compound, symmetry, method, remark, result
C₁₀H₁₂MnO₄P, #2, r2SCAN+rVV10, -, unit cell volume (Z = 2) 546.6 Å³
NiAs-type NiPb, -, DFT (r2SCAN), -, unit cell volume (4 atoms) 74.64 Å³
V3RhH, Amm2, r2SCAN+rVV10, -, volume of the conventional unit cell 112.4 Å³; number of atoms in the cell 10
NbRhCo3Ni, R3m, DFT (r2SCAN), -, volume of the unit cell (hexagonal axes) 221.3 Å³; number of formula units Z 3
In₂GaPSb₂, #156, DFT-PBE, -, volume of the conventional unit cell (6 atoms) 185.4 Å³
Hf₂ZrCN₂, #69, DFT (r2SCAN), -, unit-cell volume (24 atoms) 289.8 Å³; volume per atom 12.08 Å³
MgCdZnO3, P3m1, DFT-PBEsol, -, cell volume V (6 atoms) 79.37 Å³
Ti-Co-In compound TiCo₂In, #225, MS1, doubtful, volume of the unit cell 224.7 Å³; number of atoms in the cell 16
copper mercury scandium selenide CuHg₂ScSe₄, #82, DFT-PBEsol, -, cell volume 415.8 Å³; number of atoms in the cell 16; volume per atom 25.99 Å³
Ga4N3P, Imm2, DFT (LDA), -, unit cell volume 212.8 Å³; number of formula units Z 2; volume per atom 13.30 Å³
potassium indium telluride KInTe₂, #122, hybrid DFT (HSE06), -, unit cell volume 666.4 Å³; number of formula units Z 4
rubidium chromium molybdenum oxide RbCrMo₂O₈, #147, r2SCAN+U, -, unit cell volume 201.7 Å³; number of formula units Z 1; volume per atom 16.81 Å³
CuScCl2Br2, Cm, DFT (LDA), -, volume of the unit cell 277.7 Å³; number of formula units Z 2
Li-Mg-Ag-Sn compound LiMgAgSn, #216, DFT (LDA), -, volume of the unit cell (16 atoms) 281.3 Å³
half-Heusler LiAlSi, -, DFT-PBEsol, -, volume of the unit cell 205.4 Å³; number of formula units Z 4
2H-WS₂, #194, rev-vdW-DF2, -, volume of the unit cell (6 atoms) 107.9 Å³
Heusler Ru₂TiSi, -, DFT-PBE, -, volume of the unit cell (Z = 4) 215.7 Å³
calcium rhodium boride CaRh₂B₂, #70, DFT (r2SCAN), -, unit-cell volume (Z = 8) 574.5 Å³
ζ-Fe2N-type W₂C, -, PW91, -, conventional cell volume 151.9 Å³; number of formula units Z 4
YO2, C2/m, DFT-PBEsol, -, cell volume V (12 atoms) 150.7 Å³
Zr2MnSi2, C2/m, r2SCAN+rVV10, -, unit-cell volume 322.9 Å³; number of atoms in the cell 20
aluminum lutetium oxide AlLuO₃, #12, DFT-PBE, -, conventional cell volume (20 atoms) 264.0 Å³
rubidium lithium iron chloride Rb₂LiFeCl₆, #225, r2SCAN+U+rVV10, -, volume of the unit cell (Z = 4) 958.8 Å³; volume per atom 23.97 Å³
BeSnPSb, #9, hybrid DFT (HSE06), -, volume of the unit cell (Z = 4) 374.5 Å³; volume per atom 23.41 Å³